Computed values

VNb2C (P63/mmc) by PET-OMat-S (machine-learned potential) (remark: not the ground state) => cell volume V (8 atoms) 116.4 Å³
Ca3In6Bi2Sb (C2/m, monoclinic) by DFT-r2SCAN => volume of the conventional unit cell (24 atoms) 665.0 Å³, volume per atom 27.71 Å³
ZrW2C2 (Immm) by r2SCAN+SOC => cell volume 134.0 Å³, number of atoms in the cell 10
CdGeNSb (P3m1) by PET-OMat-S (machine-learned potential) => unit cell volume 91.64 Å³, number of atoms in the cell 4, volume per atom 22.91 Å³
Cd2TeS (P-4m2, tetragonal) by Stillinger-Weber (force field) => volume of the unit cell 116.5 Å³, number of formula units Z 1, volume per atom 29.13 Å³
HgCd4S2Se3 (Cm) by Stillinger-Weber (force field) => unit cell volume 531.4 Å³, number of atoms in the cell 20
AuNi5 (Cmmm, orthorhombic) by DFT-HSE06 (remark: doubtful: the cell isn't fully relaxed) => cell volume (Z = 2) 148.9 Å³
SrBi4Ta2O11Te (Pmc21) by revTPSS => unit-cell volume (38 atoms) 586.3 Å³
NaMnSb (P4/nmm, tetragonal) by MACE-MPA-0 (machine-learned potential) (remark: not the ground state) => unit cell volume 144.5 Å³, number of atoms in the cell 6
LiCdPTe4 (I-4, tetragonal) by HSE12 => unit cell volume 478.8 Å³, number of atoms in the cell 14
PtTi (P4/mmm) by DFT-PBE => unit cell volume (Z = 1) 31.85 Å³
ordered GeSe1.5S0.5 (C2, monoclinic) by PET-OMat-S (machine-learned potential) => conventional cell volume (12 atoms) 347.0 Å³
Sc2BiSbS4 (C2, monoclinic) by vdW-DF-C09 => unit cell volume 381.5 Å³, number of atoms in the cell 16, volume per atom 23.85 Å³
Rh2ZrAl (P4/mmm, tetragonal) by DFT-r2SCAN => conventional cell volume (Z = 1) 61.48 Å³, volume per atom 15.37 Å³
BiNiO3 (P21/c) by DFT-r2SCAN => unit cell volume (20 atoms) 224.8 Å³
ZrWPtS6 (P3m1, trigonal) by r2SCAN+rVV10 => conventional cell volume 178.8 Å³, number of atoms in the cell 9, volume per atom 19.87 Å³